Simulation summary

When orthorhombic TiSiO4 (No. 20) is calculated with HSE, the unit-cell volume (Z = 4) is 487.2 Å³.

When Hg5Se4Te (I-4m2) is calculated with Stillinger-Weber (force field), the unit cell volume is 584.0 Å³ and the number of formula units Z is 2.